Simulation summary

compound  space group  case  functional  remark  result
PdRhSe$_3$  R$\bar{3}$, #148  -  DFT (r2SCAN)  -  λ$_{dip}$ (reflectance) 530 nm; reflectivity at the dip wavelength 50 %
C$_{16}$H$_{15}$N$_3$O$_2$S  P$\bar{1}$, #2  -  r2SCAN+rVV10 shifted to the HSE06 gap  -  RI at 589 nm (vibration direction 36° from b) 1.61; index of refraction at 589 nm along a principal axis tilted 35° from a 1.92; n(589 nm) at 50° from c 2.64
CuRuO$_4$  Pnc2, #30  -  r2SCAN+U  -  atomic volume 10.1 Å3/atom
InGa$_2$P$_2$Sb  Imm2, #44  -  DFT (r2SCAN)  -  formation energy -0.31 eV/atom
SrNb$_2$V$_2$O$_{11}$  Cm, #8  niobium 3d5/2 core state  hybrid DFT (HSE06)  -  binding energy E$_B$ (E$_{VBM}$ = 0) 203.23 eV
CoIn$_4$Ni$_8$  C2/m, #12  -  MACE-MPA-0 (machine-learned potential)  -  atomic volume 13.7 Å3/atom
V$_2$O$_3$F$_3$  C2, #5  -  r2SCAN+U  -  energy above the convex hull 55 meV per atom; mass density 3.54 g/cm³
La2MgRh4Ga3  P-4m2  -  DFT (r2SCAN)  -  magnitude of C$_Q$(Mg) 1.78 MHz; highest pure quadrupole resonance frequency of magnesium 0.533 MHz
LiDyS$_2$  R$\bar{3}$m, #166  -  DFT (r2SCAN)  -  Raman shift Δν̃ of the most intense peak 288 cm^-1; strongest Raman peak area as % of total spectral area 60; scattering efficiency of the strongest Raman line 370 ×10⁻⁹ per cm per sr; Raman efficiency (total) 620 ×10⁻⁹ per cm per sr; Tr(ε$_∞$)/3 5.38
C11H17NO  C2  -  r2SCAN+rVV10 shifted to the HSE06 gap  -  refractive index in the long-wavelength limit 1.66; optical dielectric constant 2.75; real part of the complex refractive index at 589 nm 1.68; optical anisotropy Δn in the long-wavelength limit 0.159; 589 nm birefringence 0.177; V-number 36
CuNiIO$_6$  P4$_2$nm, #102  -  hybrid DFT (HSE06)  -  theoretical minimum direct energy gap 1.13 eV
SrCaSn2Te3S  Pm  -  DFT (r2SCAN)  doubtful  average electron effective mass 0.31 m₀
La2PdPtGe2N2  P-4m2  +0.8% uniaxial strain along [110]  DFT (r2SCAN)  -  density of states N(E) averaged over approximately E$_F$ ± 0.2 eV 0.396 states/eV per atom; strain energy 0.316 meV per atom; uniaxial stress σ (positive in tension) 0.748 GPa
NbVS6  P-1  -  r2SCAN+D3(BJ)  doubtful: it includes the strain energy of another functional's geometry  formation energy -0.93 eV/atom
HgGa$_2$Se$_3$S  P1, #1  -  r2SCAN+rVV10  -  elastic shear modulus 22.0 GPa; Young's modulus 56.2 GPa; Poisson's ratio (μ) 0.28; mass density 5.84 g/cm³; inverse volume compressibility 42.2 GPa; A^U 1.1
ordered Sn$_{0.5}$Ge$_{0.25}$Si$_{0.25}$  P$\bar{4}$m2, #115  at a pressure of 8 GPa  MACE-MPA-0 (machine-learned potential)  -  atomic volume 25.4 Å3/atom